revTPSS gives VW in #129 a cell volume V (Z = 2) of 57.57 Å³ and a volume per atom of 14.39 Å³.
r2SCAN predicts that CsMgF3 in Pm-3m has a cell volume (Z = 1) of 73.75 Å³.